Computed values

compound & method & remark & result \\
\hline
HoTl(110) on top of LiCl(100) & r2SCAN+rVV10 with HSE06 band edges & this method failed a lab check: a barrier's change between two metals on one substrate; 4f levels left out & barrier height Φ$_{Bn}$ 2.71 eV; barrier height Φ$_{Bp}$ 5.18 eV \\
TiTe$_{2}$/monolayer ZrS$_{2}$ contact & r2SCAN+rVV10 with HSE06 band edges & this method failed a lab check: a barrier's change between two contacts, against spectra & barrier height Φ$_{Bn}$ 0.284 eV; barrier height Φ$_{Bp}$ 1.702 eV \\
Sc$_{2}$Pt on an O-terminated diamond(111) substrate & r2SCAN with HSE06 band edges & this method failed its lab check & barrier height Φ$_{Bn}$ 4.28 eV; barrier height Φ$_{Bp}$ 1.01 eV \\
Pt$_{3}$Sn(111) on CdF$_{2}$(111) (fluorite structure) & r2SCAN+rVV10 with HSE06 band edges & - & barrier height Φ$_{Bn}$ 0.93 eV \\
amorphous Al0.6Si0.4O0.38N0.88 on 4H-SiC & r2SCAN with hybrid band edges & a learned potential made the glass; this method failed a lab check: barrier for electrons & electron barrier from the semiconductor into the insulator 1.013 eV \\
P-3m1 Ta2C(10-10) on Pna21 MgSiN2(100) & r2SCAN+rVV10 with HSE06 band edges & this method failed a lab check: a barrier's change between two metals on one substrate & barrier height Φ$_{Bn}$ 2.79 eV; barrier height Φ$_{Bp}$ 2.80 eV \\
Ti$_{2}$C(111) on top of Ba$_{5}$Nb$_{4}$O$_{15}$(0001) & r2SCAN+rVV10 with HSE06 band edges & this method failed a lab check: a barrier's change between two metals on one substrate & barrier height Φ$_{Bn}$ 0.48 eV; barrier height Φ$_{Bp}$ 3.62 eV \\
Sb on a Ga$_{2}$AsP(110) substrate & r2SCAN with HSE06 band edges & this method failed a lab check: a barrier's change between two contacts on one III–V crystal; this method failed a lab check: a barrier's change between two nitrides or other such compounds on Si or Ge & barrier height Φ$_{Bn}$ 1.02 eV; barrier height Φ$_{Bp}$ 0.79 eV \\
amorphous Mg0.7Hf0.3O1.3 on monolayer MoS2 & r2SCAN with hybrid band edges & a learned potential made the glass; this method failed its lab check & electron barrier from the semiconductor into the insulator 3.022 eV; hole barrier from the semiconductor into the insulator 0.886 eV \\
Y(0001) on CaF$_{2}$(110) (fluorite structure) & r2SCAN+rVV10 with HSE06 band edges & - & barrier height Φ$_{Bn}$ 2.30 eV \\
Pd$_{4}$Se(100) on top of Li$_{2}$S(110) & r2SCAN+rVV10 with HSE06 band edges & this method failed a lab check: a barrier's change between two metals on one substrate & barrier height Φ$_{Bn}$ 1.88 eV; barrier height Φ$_{Bp}$ 2.44 eV \\
ScSi on a Si(111) substrate, with segregated Te & r2SCAN with HSE06 band edges & this method failed its lab check & barrier height Φ$_{Bn}$ 0.47 eV; barrier height Φ$_{Bp}$ 0.65 eV \\
PtGe$_{2}$ on a Si(111) substrate & r2SCAN with HSE06 band edges & - & barrier height Φ$_{Bn}$ 0.76 eV; barrier height Φ$_{Bp}$ 0.36 eV \\
Ru(0001) on top of Sr$_{3}$GeO(100) & r2SCAN+rVV10 with HSE06 band edges & this method failed a lab check: a barrier's change between two metals on one substrate & barrier height Φ$_{Bn}$ 0.72 eV; barrier height Φ$_{Bp}$ -0.06 eV \\
NbB$_{2}$ on a Ge(111) substrate & r2SCAN with HSE06 band edges & this method failed its lab check & barrier height Φ$_{Bn}$ 0.70 eV; barrier height Φ$_{Bp}$ -0.04 eV \\
Sc5Si3 on Si(001), with segregated Mg & r2SCAN with HSE06 band edges & this method failed its lab check & barrier height Φ$_{Bn}$ 0.20 eV; barrier height Φ$_{Bp}$ 0.92 eV \\